When UTiPN (space group P4/nmm, No. 129) is calculated with r²SCAN+rVV10 (remark: the magnetic order is undecided), the maximum magnetic moment on an individual atom is 1.25 μB, the spontaneous magnetization is 0.25 T, the absolute value of the spin polarization at EF is 39 % and the E(lowest non-FM order) − E(FM) is 2 meV per magnetic atom.
When CaNp2O6 (space group C2/c) is calculated with r2SCAN (remark: the magnetic order is undecided), the maximum magnetic moment on an individual atom is 1.77 μB, the spontaneous magnetization is 0.40 T and the E(lowest non-FM order) − E(FM) is 0.0 meV per magnetic atom.
We ran r2SCAN on Ba2Rh2I (space group P63/mmc, No. 194) (remark: the magnetic order is undecided) and found that its maximum magnetic moment on an individual atom is 0.59 μB, its spontaneous magnetization is 0.08 T, its absolute value of the spin polarization at EF is 88 % and its E(lowest non-FM order) − E(FM) is 0.0 meV per magnetic atom.
When CoScAlO4 (space group R3m, No. 160) is calculated with r²SCAN+U, the maximum magnetic moment on an individual atom is 2.47 μB, the spontaneous magnetization is 0.00 T and the E(lowest non-FM order) − E(FM) is -37 meV per magnetic atom.
We ran r2SCAN on CsNi3AuS2 (space group R-3m) (remark: the magnetic order is undecided) and found that its maximum magnetic moment on an individual atom is 0.56 μB, its spontaneous magnetization is 0.12 T, its absolute value of the spin polarization at EF is 51 % and its E(lowest non-FM order) − E(FM) is 0.1 meV per magnetic atom.
We ran r2SCAN on Ti3Fe9Si4 (space group Pm-3m) and found that its maximum magnetic moment on an individual atom is 2.92 μB, its spontaneous magnetization is 0.26 T, its absolute value of the spin polarization at EF is 100 % and its E(lowest non-FM order) − E(FM) is 52 meV per magnetic atom.
We ran r²SCAN+U on Cs2Co2O5 (space group P1, No. 1) and found that its maximum magnetic moment on an individual atom is 2.79 μB, its spontaneous magnetization is 0.00 T and its E(lowest non-FM order) − E(FM) is -403 meV per magnetic atom.
When VCrH4 (space group P4/mmm, No. 123) is calculated with r2SCAN, the maximum magnetic moment on an individual atom is 2.15 μB, the spontaneous magnetization is 0.00 T and the absolute value of the spin polarization at EF is 0.0 %.